{"compound": "Y9Pt13", "space_group": "C2/m", "method": "DFT-r2SCAN", "mean Bader charge (Y) [e]": 1.78, "mean Bader charge (Pt) [e]": -1.23}
{"compound": "V2MnNiIr2Al2", "space_group": "P-4m2", "method": "DFT-r2SCAN", "mean Bader charge (V) [e]": 1.12, "mean Bader charge (Mn) [e]": 0.03, "mean Bader charge (Ni) [e]": -0.63, "mean Bader charge (Ir) [e]": -2.78, "mean Bader charge (Al) [e]": 1.96}
{"compound": "Ba2Au3InAl4", "space_group": "P-4m2", "method": "DFT-r2SCAN", "states at the Fermi level [per eV per atom]": 0.48}
{"compound": "Fe2InO4", "space_group": "P2/c", "method": "DFT-r2SCAN", "net magnetic moment [μB/atom]": 0.00}
{"compound": "Li3Ba2TaN4", "space_group": "C2/c", "system": "(100) surface, Li termination above Ba, from the bulk band edges", "method": "DFT-HSE06", "surface ionization energy [eV]": 3.07}
{"compound": "Rb2MoO4", "space_group": "C2/m", "method": "r2SCAN shifted to the HSE06 gap", "onset of direct absorption at 1 per μm [eV]": 6.10, "calculated onset above band gap [eV]": 0.14, "onset of direct absorption at 10 per μm [eV]": 6.18, "direct absorption at 589 nm [per μm]": 0.00, "efficiency of an ideal solar cell 0.5 μm thick by direct absorption [%]": 0.0}
{"compound": "LaRh2SbP", "space_group": "P4/nmm", "method": "DFT-r2SCAN", "states at the Fermi level [per eV per atom]": 0.44}
{"compound": "Ca2Pd6P3", "space_group": "P-62m", "method": "DFT-r2SCAN", "resistivity at 300 K of a square wire 8 nm wide in r2SCAN, with any correction for spin-orbit coupling [μΩ cm]": 35.6, "Drude lifetime of the electrons at 300 K in r2SCAN, with any correction for spin-orbit coupling [fs]": 21.0, "phonon-limited resistivity at 77 K by Ziman's formula [μΩ cm]": 4.30, "plasma energy in r2SCAN, with any correction for spin-orbit coupling [eV]": 2.97, "rise of the phonon-limited resistivity with temperature at 300 K in r2SCAN, with any correction for spin-orbit coupling [% per K]": 0.367, "ratio of the highest to the lowest resistivity by direction in r2SCAN, with any correction for spin-orbit coupling": 1.69}
{"compound": "Sr4CdF10", "space_group": "I4/m", "method": "DFT-r2SCAN", "energy above hull [meV/atom]": 14, "cohesive energy [eV/atom]": 5.01, "density [g/cm³]": 4.66}
{"compound": "SnSiF6", "space_group": "C2/c", "method": "DFT-r2SCAN", "electronic permittivity": 2.56, "ionic permittivity": 16.4, "refractive index": 1.60, "birefringence": 0.035, "reflectance below the gap": 0.053, "electronic polarisability [Å³ per formula unit]": 8.33}
{"compound": "Sr2CuF6", "space_group": "Cmce", "method": "DFT-PBEsol", "largest spin moment on one atom [μB]": 0.700}
{"compound": "triclinic BiNbO4", "system": "p-type conduction", "method": "r2SCAN + spin-orbit coupling", "Seebeck coefficient at 900 K (doping 1e+18 per cm³) [μV/K]": 703, "Seebeck coefficient at 900 K (doping 1e+19 per cm³) [μV/K]": 504, "Seebeck coefficient at 900 K (doping 1e+20 per cm³) [μV/K]": 307, "Seebeck coefficient at 900 K (doping 1e+21 per cm³) [μV/K]": 115}
{"compound": "LaNiCuP2", "space_group": "I-4m2", "method": "DFT-r2SCAN", "width of hyperbolic range [eV]": 0.00, "mean interband ε2 from 800 to 2500 nm": 31}
{"compound": "Li3Mg2PuO6", "space_group": "C2/m", "method": "r2SCAN shifted to the HSE06 gap", "refractive index at 589 nm (at 29° from c)": 1.86, "refractive index at 589 nm (along b)": 1.94, "refractive index at 589 nm (at 11° from a)": 1.98}
{"compound": "Cs2KFe(CN)6", "space_group": "P21/c", "method": "DFT-r2SCAN", "formation energy [eV/atom]": -0.20}
{"compound": "AgZnGaS3", "space_group": "Cm", "method": "r2SCANh", "calculated smallest direct gap [eV]": 1.912}